Task: estimate the r2SCAN meta-GGA result for Zr3MoCo8 (R3m).
Answer: energy above hull 75 meV/atom, cohesive energy 5.17 eV/atom, states at Fermi level 0.87 per eV per atom, unenhanced Sommerfeld coefficient 24.7 mJ/(mol K²) and density 8.54 g/cm³